{"formula": "VRu2Ni", "sg": "P4/mmm", "xc": "PBEsol+DMFT", "electronic specific heat coefficient Cel/T [mJ/(mol K²)]": 11.308}
{"formula": "Nb4W2CoAl", "sg": "R-3m, #166", "xc": "PBEsol+DMFT", "electronic specific heat coefficient Cel/T [mJ/(mol K²)]": 38.984}
{"formula": "CoPtNi", "sg": "Imm2, #44", "xc": "PBEsol+DMFT", "electronic specific heat coefficient Cel/T [mJ/(mol K²)]": 51.96}
{"formula": "Sc2MnAlC", "sg": "C2/m, #12", "xc": "PBEsol+DMFT", "electronic specific heat coefficient Cel/T [mJ/(mol K²)]": 6.215}
{"formula": "Rh5Ni4", "sg": "C2/m", "xc": "PBEsol+DMFT", "electronic specific heat coefficient Cel/T [mJ/(mol K²)]": 63.162}
{"formula": "MoB4", "sg": "P6_3/mmc, #194", "xc": "PBEsol+DMFT", "electronic specific heat coefficient Cel/T [mJ/(mol K²)]": 1.550}
{"formula": "YRu2NiGa4", "sg": "R-3m, #166", "xc": "PBEsol+DMFT", "electronic specific heat coefficient Cel/T [mJ/(mol K²)]": 11.104}
{"formula": "FeSi", "sg": "P6/mmm", "experiment": "FeSi (cubic, P213): Sommerfeld coefficient = 5.1 mJ/(mol K²) (linear term below 0.1 K, from defect-induced carriers)", "xc": "PBEsol+DMFT", "electronic specific heat coefficient Cel/T [mJ/(mol K²)]": 29.12}
{"formula": "RhIn2", "sg": "I4/mcm, #140", "xc": "PBEsol+DMFT", "electronic specific heat coefficient Cel/T [mJ/(mol K²)]": 3.750}
{"formula": "HfZrV2Se8", "sg": "C2/m", "xc": "PBEsol+DMFT", "electronic specific heat coefficient Cel/T [mJ/(mol K²)]": 56.82}
{"formula": "CoPt3", "sg": "P4/nmm, #129", "xc": "PBEsol+DMFT", "electronic specific heat coefficient Cel/T [mJ/(mol K²)]": 59.92}
{"formula": "VSeTe", "sg": "P-3m1, #164", "case": "same cell size and shape as MoSeTe", "xc": "PBEsol+DMFT", "electronic specific heat coefficient Cel/T [mJ/(mol K²)]": 18.369}
{"formula": "ZrTaNb", "sg": "P3m1, #156", "xc": "PBEsol+DMFT", "electronic specific heat coefficient Cel/T [mJ/(mol K²)]": 11.046}
{"formula": "B1 VC", "experiment": "Sommerfeld coefficient = 3.14 mJ/(mol K²) (nearly stoichiometric composition)", "xc": "PBEsol+DMFT", "electronic specific heat coefficient Cel/T [mJ/(mol K²)]": 3.102}
{"formula": "Ti2NbMoSe8", "sg": "Cm, #8", "xc": "PBEsol+DMFT", "electronic specific heat coefficient Cel/T [mJ/(mol K²)]": 34.27}
{"formula": "Heusler TaCo2Ga", "case": "-3.6% biaxial strain parallel to (001)", "xc": "PBEsol+DMFT", "electronic specific heat coefficient Cel/T [mJ/(mol K²)]": 22.480}